Computed values

Formula & Space group & Functional & Result \\
\hline
monoclinic boron disulfide (BS$_{2}$) & P2$_{1}$/c, #14 & r2SCAN+rVV10 & unit cell volume 487.0 Å³; number of atoms in the cell 24 \\
tetragonal tungsten disilicide & - & LDA & volume of the conventional unit cell 78.85 Å³; number of formula units Z 2 \\
γ-yttrium disilicate & - & PBEsol & volume of the conventional unit cell (Z = 2) 282.1 Å³ \\
ScPt2Zn & P4/mmm & vdW-DF & volume of the unit cell (4 atoms) 67.82 Å³; volume per atom 16.95 Å³ \\
rhombohedral Cu$_{3}$GeS$_{3}$Cl & R3m, #160 & r2SCAN & unit cell volume (hexagonal axes) 466.6 Å³; number of atoms in the cell 24 \\
orthorhombic AlCr$_{3}$B$_{2}$ & Pmmn, #59 & r2SCAN & volume of the conventional unit cell (Z = 2) 118.6 Å³ \\
Rb2NbTe3O12 & R-3m & r2SCAN & volume of the conventional unit cell (hexagonal axes) 823.5 Å³; number of atoms in the cell 54 \\
NbP & Pnma & PBEsol & conventional cell volume (8 atoms) 127.0 Å³ \\